When Cu1 Hg3 S4 (Pmn2₁) is calculated with r²SCAN, the shortest Cu–S bond length is 2.26 Å and the shortest Hg–S bond length is 2.55 Å.
We ran r²SCAN on Rh1 Ru2 V5 (I4/mmm) and found that its shortest V–Rh bond length is 2.59 Å, its shortest V–Ru bond length is 2.59 Å and its nearest-neighbour spacing d(V–V) is 2.59 Å.
When Ce2 Li1 Mn1 S5 (Cmc2₁) is calculated with r²SCAN, the shortest Li–S bond length is 2.32 Å, the shortest Mn–S bond length is 2.36 Å and the shortest Ce–S bond length is 2.86 Å.
We ran r²SCAN+U+rVV10 on MnSO₃·3H₂O (P2₁/c) and found that its shortest H–O bond length is 0.98 Å, its shortest S–O bond length is 1.53 Å and its shortest Mn–O bond length is 2.14 Å.
We ran r²SCAN+rVV10 on RbCmSe4 (P4/nbm) and found that its nearest-neighbour spacing d(Se–Se) is 2.40 Å, its nearest-neighbour distance d(Cm–Se) is 3.02 Å and its shortest Rb–Se bond length is 3.52 Å.
We ran r²SCAN on TbNiGa2 (Cmcm) and found that its shortest Ni–Ga bond length is 2.46 Å and its shortest Tb–Ni bond length is 2.86 Å.
We ran r²SCAN on In2 Pt3 Sb1 (Cmcm) and found that its shortest Pt–Sb bond length is 2.69 Å and its shortest Pt–In bond length is 2.76 Å.
When P2 Po1 Rb1 (P2₁/m) is calculated with r²SCAN+rVV10, the nearest-neighbour spacing d(P–P) is 2.22 Å, the shortest P–Po bond length is 2.61 Å and the shortest Rb–P bond length is 3.51 Å.
We ran r²SCAN on Nb2 Rh1 V1 (P4₂/mmc) and found that its nearest-neighbour spacing d(Nb–Nb) is 2.51 Å, its nearest-neighbour spacing d(V–V) is 2.51 Å and its shortest Nb–Rh bond length is 2.80 Å.
We ran r²SCAN on Pd8 Ti1 (I4/mmm) and found that its nearest-neighbour spacing d(Pd–Pd) is 2.71 Å and its shortest Ti–Pd bond length is 2.73 Å.
When strontium hafnium sulfide (SrHfS₃) (R3c) is calculated with r²SCAN, the shortest Hf–S bond length is 2.50 Å and the shortest Sr–S bond length is 2.96 Å.
When Ac1 As2 O8 Rb3 (P3̄m1) is calculated with r²SCAN, the shortest As–O bond length is 1.65 Å, the shortest Ac–O bond length is 2.46 Å and the shortest Rb–O bond length is 2.64 Å.
When C₂₂H₂₄Eu₂O₁₆ (P1̄) is calculated with r²SCAN+rVV10, the shortest H–O bond length is 0.98 Å, the shortest H–C bond length is 1.08 Å, the shortest C–O bond length is 1.25 Å, the nearest-neighbour spacing d(C–C) is 1.39 Å and the shortest Eu–O bond length is 2.29 Å.
When Cs1 La1 Se3 Sn1 (P2₁/m) is calculated with r²SCAN+rVV10, the shortest Sn–Se bond length is 2.63 Å, the shortest La–Se bond length is 2.96 Å and the shortest Cs–Se bond length is 3.60 Å.
When Cr3 Fe1 Li4 O8 (C2/m) is calculated with r²SCAN+U, the shortest Cr–O bond length is 2.00 Å, the shortest Fe–O bond length is 2.03 Å and the shortest Li–O bond length is 2.10 Å.
We ran r²SCAN+rVV10 on ZrS2 (R-3m) and found that its shortest Zr–S bond length is 2.57 Å.
When Cs2 O8 P2 Sn1 (P3̄) is calculated with r²SCAN, the shortest P–O bond length is 1.52 Å, the shortest Sn–O bond length is 2.04 Å and the shortest Cs–O bond length is 2.99 Å.
We ran r²SCAN on Ca1 In1 Ni1 (Pnma) and found that its shortest Ni–In bond length is 2.60 Å and its shortest Ca–Ni bond length is 3.00 Å.
When HfAgGe2 (P4/nmm) is calculated with r²SCAN, the nearest-neighbour spacing d(Ag–Ag) is 2.72 Å, the nearest-neighbour spacing d(Ge–Ge) is 2.72 Å, the shortest Ag–Ge bond length is 2.76 Å and the shortest Hf–Ge bond length is 2.80 Å.
When Ag1 Ce1 Cl6 Fr2 (Fm3̄m) is calculated with r²SCAN+U, the shortest Ag–Cl bond length is 2.74 Å, the shortest Ce–Cl bond length is 2.75 Å and the shortest Fr–Cl bond length is 3.88 Å.
When Ca1 Fe2 O6 Y1 (Pmn2₁) is calculated with r²SCAN+U, the shortest Fe–O bond length is 1.93 Å, the shortest Y–O bond length is 2.28 Å and the shortest Ca–O bond length is 2.31 Å.
When At2 Fr1 K1 (R3̄m) is calculated with r²SCAN+rVV10, the shortest K–At bond length is 3.63 Å and the shortest Fr–At bond length is 3.96 Å.
We ran r²SCAN+rVV10 on Cs4RbCuSb2 (R-3m) and found that its shortest Cu–Sb bond length is 2.48 Å, its shortest Cs–Cu bond length is 3.74 Å, its shortest Cs–Sb bond length is 3.79 Å and its shortest Cs–Rb bond length is 3.94 Å.
We ran r²SCAN on Ba1 Mg3 (Cmcm) and found that its nearest-neighbour spacing d(Mg–Mg) is 3.12 Å and its shortest Ba–Mg bond length is 3.46 Å.